Calculated properties

When FeH3C4PO4 (space group Cc) is calculated with r²SCAN+rVV10, the total magnetic moment per formula unit is 0.00 μB. When La2NiSb2 (space group P63/mmc) is calculated with r2SCAN meta-GGA, the total magnetic moment per formula unit is 0.00 μB. We ran r²SCAN+U+rVV10 on Cs$_2$MoICl$_5$ (space group C2/m, no. 12) and found that its total magnetic moment per formula unit is 0.00 μB. We ran r²SCAN+rVV10 on Al$_2$SiTe (space group I-42d, no. 122) and found that its total magnetic moment per formula unit is 0.00 μB. When zircon GdVO$_4$ is calculated with r2SCAN meta-GGA, the total magnetic moment per formula unit is 0.00 μB. When NdAgSn (space group P6$_3$mc, no. 186) is calculated with r2SCAN meta-GGA (remark: other calculations of this phase find no net moment), the total magnetic moment per formula unit is 3.38 μB. We ran r2SCAN meta-GGA on Li$_3$CeAs$_2$ (space group P-3m1, no. 164) and found that its total magnetic moment per formula unit is 0.00 μB. When NbSe$_7$F$_{48}$ (space group R-3, no. 148) is calculated with HSE06+D3 (remark: the magnetic order is undecided), the total magnetic moment per formula unit is 1.00 μB. We ran GGA-PBEsol on LiCuFe2Te2Se2 (space group P2221) and found that its total magnetic moment per formula unit is 0.00 μB. We ran r2SCAN meta-GGA on YNb$_3$S$_6$ (space group Cm, no. 8) and found that its total magnetic moment per formula unit is 0.00 μB. We ran r2SCAN meta-GGA on Mn3SnAs (space group R-3m) (remark: not the ground state) and found that its total magnetic moment per formula unit is 0.00 μB. We ran HSE06 hybrid DFT on Rb$_2$MgCrH$_6$ (space group P-3m1, no. 164) (remark: another spin order may be lower) and found that its total magnetic moment per formula unit is 2.0 μB. When EuCdSn (space group P6$_3$mc, no. 186) is calculated with r2SCAN meta-GGA, the total magnetic moment per formula unit is 7.0 μB. We ran r²SCAN+rVV10 on Ba$_3$PtSe (space group P3m1, no. 156) (remark: the magnetic order is undecided) and found that its total magnetic moment per formula unit is 0.18 μB. When KSi2N3 (space group Cmc21) is calculated with r2SCAN meta-GGA, the total magnetic moment per formula unit is 0.00 μB. We ran r²SCAN+D3(BJ) on V2MoS5Te (space group P3m1) (remark: another spin order may be lower) and found that its total magnetic moment per formula unit is 1.87 μB. When Hf$_4$In$_5$Al (space group Cmmm, no. 65) is calculated with r²SCAN+rVV10, the total magnetic moment per formula unit is 0.00 μB. We ran r2SCAN meta-GGA on Fe$_3$Al (space group P6$_3$/mmc, no. 194) and found that its total magnetic moment per formula unit is 7.34 μB. We ran r²SCAN+rVV10 on TiP3N6 (space group Pnnm) and found that its total magnetic moment per formula unit is 0.00 μB. We ran HSEsol on Mg$_5$Se$_4$S (space group Immm, no. 71) and found that its total magnetic moment per formula unit is 0.00 μB. When AlTiN$_2$ (space group R-3m, no. 166) is calculated with r²SCAN+rVV10, the total magnetic moment per formula unit is 0.00 μB. When MnGe (space group P6/mmm) is calculated with HSEsol, the total magnetic moment per formula unit is 3.73 μB. When zinc blende NiO (space group F-43m, no. 216) is calculated with AM05 (remark: another spin order may be lower), the total magnetic moment per formula unit is 1.77 μB. When TaMoCo (space group P3m1, no. 156) is calculated with DFT-LDA (remark: another spin order may be lower), the total magnetic moment per formula unit is 0.60 μB.